Computed values

| crystal | space group | case | functional | remark | result |
|---|---|---|---|---|---|
| Ti₃W₅ | Im3̄m | - | PET-OMAD-S (machine-learned potential) | without LO-TO splitting | maximum zone-center phonon frequency (no LO-TO splitting) 293 1/cm |
| Ca5Ga6O14 | Cmc21 | F on O's site, site 8b at 0.16 0.15 0.91, in the growth that favours it most | r2SCAN with HSE06 band edges | - | defect formation energy at the valence band maximum (q = +1) -2.73 eV; defect formation energy at the valence band maximum (q = 0) 1.41 eV; defect formation energy at the valence band maximum (q = -1) 6.07 eV |
| Rh7Pt2 | P-31m | - | r²SCAN | - | ρ 14.56 g/cm3; energy above the convex hull of competing phases 8 meV/atom; cohesive energy per atom 5.51 eV/atom; electronic DOS g(EF) 1.50 per eV per atom |
| Zn₂Sn₂Sb₃P | C2 | - | r2SCAN+rVV10 | - | isochoric specific heat capacity (298 K) 0.247 J/(g K) |